Ru3Bi5 [P21/m]; r²SCAN+rVV10; D_calc 9.88 g/cm^3; decomposition energy ΔE_d (compound minus competing phases) 204 meV atom⁻¹; cohesive energy 3.90 eV/atom; density of states at the Fermi level 0.50 per eV per atom
manganese thiogallate [I-4]; r²SCAN+rVV10; D_calc 3.57 g/cm^3; decomposition energy ΔE_d (compound minus competing phases) -16 meV atom⁻¹; cohesive energy 4.04 eV/atom [measured: MnGa2S4 (α, C2/c): density = 3.6 g/cm³ (X-ray density)]
bismuth orthosilicate [I-43d]; r2SCAN meta-GGA; D_calc 6.74 g/cm^3; decomposition energy ΔE_d (compound minus competing phases) -24 meV atom⁻¹; cohesive energy 5.19 eV/atom [measured: density = 6.6 g/cm³ (eulytite, 298 K)]
Ge3TeSe2 [Cmc21]; HSE06+D3; D_calc 5.84 g/cm^3; decomposition energy ΔE_d (compound minus competing phases) 16 meV atom⁻¹
weberite-type Ag2Te2O7; r2SCAN meta-GGA; D_calc 6.84 g/cm^3
Zr2Nb2C3 [C2/m]; r2SCAN meta-GGA; D_calc 6.95 g/cm^3; decomposition energy ΔE_d (compound minus competing phases) -7 meV atom⁻¹; cohesive energy 7.56 eV/atom; density of states at the Fermi level 0.30 per eV per atom
TeSO [P-1], no spin; r²SCAN+rVV10; D_calc 4.56 g/cm^3; cohesive energy 3.36 eV/atom
Y2Mn3CoGe4 [P-4m2]; r2SCAN meta-GGA; D_calc 6.530 g/cm^3; mean NN distance 2.603 Å; unit-cell parameter a 4.036 Å; c-axis lattice parameter 10.80 Å; average distance from the Ge site to its 5 nearest neighbors 2.490 Å
Hf2In [I4/mmm]; r2SCAN meta-GGA; D_calc 11.9 g/cm^3
orthorhombic lanthanum gallate; r²SCAN+rVV10; D_calc 7.28 g/cm^3; decomposition energy ΔE_d (compound minus competing phases) -45 meV atom⁻¹; cohesive energy 6.21 eV/atom [measured: density = 7.208 g/cm³ (perovskite, from unit-cell volume)]
Mg3Sb2 [C2/m]; r2SCAN meta-GGA; D_calc 3.70 g/cm^3; decomposition energy ΔE_d (compound minus competing phases) 15 meV atom⁻¹; cohesive energy 2.55 eV/atom [measured: Mg3Sb2 (P-3m1): density = 4.088 g/cm³ (298 K)]
AlVO3 [R3c]; r²SCAN+U; D_calc 4.48 g/cm^3; decomposition energy ΔE_d (compound minus competing phases) 42 meV atom⁻¹
Nb4FeCu [P4/mbm], 2/2 SL; r2SCAN meta-GGA; D_calc 8.634 g/cm^3; mean NN distance 2.577 Å; unit-cell parameter a 6.141 Å; c-axis lattice parameter 10.02 Å; mean interatomic distance between iron and its 10 nearest neighbouring atoms 2.597 Å; mean interatomic distance between copper and its 10 nearest neighbouring atoms 2.614 Å
48.8ZnO-34.9ZrO2-16.3In2O3 glass (mol%); r²SCAN+rVV10 (remark: a learned potential made the glass); material density 5.89 g/cm^3
BaLaNSe [Pca21]; HSE06 hybrid DFT; D_calc 5.055 g/cm^3; mean NN distance 2.623 Å; unit-cell parameter a 6.897 Å; lattice constant b 10.73 Å; c-axis lattice parameter 6.556 Å; average distance from the Se site to its 4 nearest neighbors 3.233 Å
Mo2GaSi3 [P4mm]; r2SCAN meta-GGA; D_calc 6.92 g/cm^3; decomposition energy ΔE_d (compound minus competing phases) 69 meV atom⁻¹; cohesive energy 5.01 eV/atom; density of states at the Fermi level 0.39 per eV per atom